## CaGe (space group Cmcm, #63)
r2SCAN-L results
unit cell volume: 195.6 Å³
number of atoms in the cell: 8

## Y₂Ir₃Sn₅ (space group Cmc2₁, #36)
r2SCAN meta-GGA results
unit cell volume: 844.4 Å³
number of formula units Z: 4
volume per atom: 21.11 Å³

## LiAg₂Si (space group Fm3̄m, #225)
WC results
unit cell volume: 238.3 Å³
number of formula units Z: 4

## GaBrCl (space group C2/m, #12)
r2SCAN+D4 results
unit cell volume: 350.6 Å³
number of formula units Z: 4
volume per atom: 29.22 Å³

## LiMo₂N₃ (space group R3̄m, #166)
DFT (PBEsol) results
unit cell volume (hexagonal axes, 18 atoms): 169.2 Å³

## LaNi₈ (space group R3̄m, #166)
r2SCAN meta-GGA results
unit cell volume (hexagonal axes): 718.2 Å³
number of formula units Z: 6

## K₃In₃Bi₂ (space group P6̄m2, #187)
DFT (PBEsol) results
unit cell volume: 289.7 Å³
number of formula units Z: 1

## Ba₂VSi₂O₇Br (space group P4bm, #100)
HSE06 hybrid DFT results
unit cell volume: 402.5 Å³
number of formula units Z: 2

## LaCd₂SbO₆ (space group P2₁, #4)
r2SCAN meta-GGA results
unit cell volume (Z = 2): 268.0 Å³

## low-temperature 4H-strontium manganite
SevenNet-l3i5+D3(BJ) (machine-learned potential) results
remark: not the ground state
unit cell volume (Z = 8): 482.9 Å³

## MoNi₇ (space group Fm3̄m, #225)
r2SCAN meta-GGA results
unit cell volume (32 atoms): 355.2 Å³

## Mg₃Ni₃MnO₈ (space group R3̄m, #166)
r2SCAN+U results
unit cell volume (hexagonal axes): 437.0 Å³
number of atoms in the cell: 45

## Na₂Sr₂Th₃N₆ (space group R3̄m, #166)
r2SCAN+rVV10 results
unit cell volume (hexagonal axes, Z = 3): 670.8 Å³

## cesium fluorosilicate (space group Fm3̄m, #225)
r2SCAN meta-GGA results
unit cell volume: 701.3 Å³
number of atoms in the cell: 36
volume per atom: 19.48 Å³

## V₅RhIn₂ (space group P4̄m2, #115)
DFT (PBEsol) results
unit cell volume: 117.6 Å³
number of formula units Z: 1
volume per atom: 14.69 Å³

## Ba₄Li₈SnBiAs₆ (space group I4̄2m, #121)
DFT (PBEsol) results
unit cell volume (Z = 2): 900.1 Å³
volume per atom: 22.50 Å³